Calculated properties

* anti-K2NiF4-type Ca₄P₂O: DFT-r2SCAN cell volume V 302.7 Å³, number of atoms in the cell 14
* Sc₂Pt₂Pd₂ZnCd (P-4m2, #115): MACE-MPA-0 (machine-learned potential) volume of the unit cell 134.6 Å³, number of atoms in the cell 8, volume per atom 16.82 Å³
* BaScAgTeSe2 (Cmc21): r²SCAN+D3(BJ)-ATM volume of the conventional unit cell (Z = 4) 646.0 Å³, volume per atom 26.92 Å³
* Be2Zn3Se5 (R3m): DFT-r2SCAN unit cell volume (hexagonal axes, 30 atoms) 616.1 Å³
* rocksalt caesium fluoride: DFT (LDA) unit-cell volume (Z = 4) 196.8 Å³
* Li3AsSe4 (P-43m): BEEF-vdW unit cell volume (Z = 1) 196.5 Å³, volume per atom 24.57 Å³
* CuPd₅AuSn (Amm2, #38): DFT-PBEsol unit cell volume (Z = 2) 241.9 Å³
* Ti₂CuAu₃ (P4mm, #99): DFT-r2SCAN cell volume V (6 atoms) 96.17 Å³, volume per atom 16.03 Å³
* Fr4K2IBr5 (Cm): r²SCAN+D3(BJ) unit cell volume 1116 Å³, number of formula units Z 2
* ordered InSb₀.₅P₀.₅ (P4mm, #99): DFT (LDA) volume of the unit cell (4 atoms) 97.42 Å³
* lithium metathiogermanate (Cmc2₁, #36): r²SCAN+rVV10 unit cell volume (24 atoms) 482.4 Å³
* ordered Ga₀.₈Al₀.₂As (Cm, #8): DFT-PBE unit cell volume 478.2 Å³, number of atoms in the cell 20
* Au2AgZn (P4/mmm): MS-B86bl volume of the unit cell 65.10 Å³, number of atoms in the cell 4
* CdBe₄Te₅ (I-4m2, #119): DFT-r2SCAN conventional cell volume (Z = 2) 497.6 Å³
* Sc₂AuCdGe₂ (Pmm2, #25): DFT-PBEsol conventional cell volume (6 atoms) 110.3 Å³, volume per atom 18.38 Å³
* ZnSnO3 (Amm2): SevenNet-0 (machine-learned potential) unit cell volume (Z = 2) 173.2 Å³, volume per atom 17.32 Å³
* PbCaSn₂O₆ (P4/mmm, #123): DFT-PBEsol conventional cell volume 131.9 Å³, number of formula units Z 1
* CuPbAs (P42/mmc): DFT-PBEsol cell volume (Z = 2) 154.7 Å³, volume per atom 25.79 Å³
* Pb₄SSeTe₂ (C2/m, #12): DFT (LDA) volume of the conventional unit cell (16 atoms) 468.5 Å³
* YNbO4 (P2/c): MACE-MPA-0 (machine-learned potential) cell volume (Z = 2) 152.8 Å³
* Sr₃Ga₂O₆ (I4/mmm, #139): DFT-PBEsol volume of the unit cell (Z = 2) 297.6 Å³
* Nb₃V₂Ge (Cmmm, #65): PET-MAD-S 1.6 (machine-learned potential) unit cell volume (12 atoms) 191.2 Å³, volume per atom 15.94 Å³
* SrMg₃Cu (P2₁/m, #11): DFT-r2SCAN unit cell volume 247.2 Å³, number of atoms in the cell 10
* Rb₂I₃Br₃ (Pmn2₁, #31): r²SCAN+rVV10 cell volume 604.2 Å³, number of formula units Z 2